Calculated properties

| crystal | symmetry | method | result |
|---|---|---|---|
| cubic Zr6PtZn | Pm-3, cubic | r2SCAN | unit-cell volume 163.3 Å³; number of atoms in the cell 8 |
| KAg2VS4 | I-42m | r2SCAN+rVV10 | cell volume (Z = 2) 364.5 Å³ |
| La2Ir2ZnPd | C2/m | PET-OMAD-S (machine-learned potential) | unit cell volume (12 atoms) 225.4 Å³ |
| NaInTe2 | I-42d | r2SCAN | unit cell volume (Z = 4) 613.8 Å³; volume per atom 38.36 Å³ |
| Sc3InN4 | Pmmm | LDA | unit cell volume 89.65 Å³; number of formula units Z 1; volume per atom 11.21 Å³ |
| tetragonal PtPdZnGa | P4mm, tetragonal | r2SCAN | unit cell volume (Z = 1) 57.28 Å³ |
| Ag5Ni4 | I4/mmm | PET-OMat-S (machine-learned potential) | unit cell volume (Z = 2) 263.2 Å³ |
| orthorhombic BaLaIr2Ge6 | Amm2, orthorhombic | MACE-MPA-0 (machine-learned potential) | unit-cell volume 420.8 Å³; number of formula units Z 2; volume per atom 21.04 Å³ |
| tetragonal YSc2N3 | I4/mmm, tetragonal | PBEsol | cell volume (12 atoms) 147.5 Å³; volume per atom 12.29 Å³ |
| tetragonal NbCo2Ga | P4/mmm, tetragonal | r2SCAN | unit cell volume 50.69 Å³; number of formula units Z 1; volume per atom 12.67 Å³ |
| monoclinic Nb2TiSnS4Se4 | C2/m, monoclinic | LDA | cell volume (24 atoms) 478.4 Å³; volume per atom 19.93 Å³ |
| tetragonal elemental nitrogen | P42/mnm, tetragonal | LDA | volume of the unit cell (4 atoms) 66.24 Å³; volume per atom 16.56 Å³ |
| rhombohedral La2Ir7 | R-3m, rhombohedral | r2SCAN | unit cell volume (hexagonal axes, 54 atoms) 987.1 Å³ |
| LiNbO3-type zinc tin trioxide | R3c, rhombohedral | r2SCAN | volume of the unit cell (hexagonal axes) 337.8 Å³; number of atoms in the cell 30 |
| monoclinic Tl2PuSnSe4 | P2/m, monoclinic | r2SCAN+rVV10 | cell volume V 232.1 Å³; number of atoms in the cell 8 |
| tetragonal RbNbBr8 | I-4m2, tetragonal | HSEsol | unit cell volume (20 atoms) 966.8 Å³ |